DFT results

Crystal, Symmetry, Method, Result
AgRhS2, P3m1, r2SCAN shifted to the HSE06 gap, index of refraction at 589 nm for light polarized perpendicular to the c-axis 5.41; refractive index along the c axis at 589 nm 5.29
P42/nmc ZrO2(001) on P-421m AgYTe2(001), -, r2SCAN+rVV10, work of interfacial separation 0.62 J/m²; minimum interfacial distance 2.32 angstrom; dipole-induced potential shift at the interface -0.17 eV
Nb2As2P, Cm, r2SCAN, crystal density 6.606 g/cm3; avg. NN distance rNN 2.465 angstrom; lattice parameter a 18.70 angstrom; unit-cell parameter b 3.458 angstrom; unit-cell parameter c 6.016 angstrom; lattice angle β of the conventional cell 108.6 degrees
Cu (100) covered by TbMg (100), -, r2SCAN+rVV10, work of interfacial separation 2.73 J/m²; minimum interfacial distance 2.60 angstrom; work function difference (film minus the substrate) -1.66 eV